First-principles data

crystal & space group & system & functional & remark & highest phonon wavenumber at q = 0 (without LO–TO splitting) [cm-1] & lab value \\
\hline
nickel disilicide & #225 & - & PBEsol & without LO-TO splitting & 331 & - \\
calcium chlorite & #2 & - & r²SCAN+rVV10 & without LO-TO splitting & 826 & - \\
ThAgPO & P4/nmm & - & r2SCAN & without LO-TO splitting & 447 & - \\
WAlCO & #156 & - & PET-OMAD-S (machine-learned potential) & without LO-TO splitting & 821 & - \\
Al2NP & #166 & - & PBE & without LO-TO splitting & 484 & - \\
Ag2NiRh & #123 & - & MACE-MPA-0 (machine-learned potential) & without LO-TO splitting & 195 & - \\
tetragonal yttrium dicarbide & #139 & uniaxial [001] strain of -3% & r2SCAN & without LO-TO splitting & 1744 & - \\
rock-salt magnesium telluride & - & - & PBE & without LO-TO splitting & 139 & MgTe (phase not stated): zone-centre TO phonon = 235 cm⁻¹ (300 K, Raman spectroscopy) \\